Simulation summary

When rhombohedral Rb$_{4}$Au$_{7}$Sn$_{2}$ in R-3m, rhombohedral is calculated with r2SCAN, from the optical spectrum, the free-carrier plasma frequency ω$_{p}$ is 2.43 eV.